Calculated properties

| Compound | Space group | System | Method | SCPH phonon entropy S_ph(300 K) from an ML potential with an r²SCAN correction [J/(mol K)] | Onset temperature of phonon stability (SCPH, ML potential corrected to r²SCAN) [K] |
|---|---|---|---|---|---|
| CaZn2P2 | P-3m1 | temperature: 300 | self-consistent phonons (a learned potential corrected by r²SCAN, on DFT's structure as the potential relaxed it when warm) | 149.5 | 0.0 |